DFT results

With r²SCAN, we obtain for tetragonal PdPr2RaO5 (space group #127) an energy separation between the two highest valence bands of 0.00 eV.

With HSE06, we obtain for rhombohedral ordered In0.5Ga0.5N (space group #160) a magnetic moment of 0.00 Bohr magnetons per atom.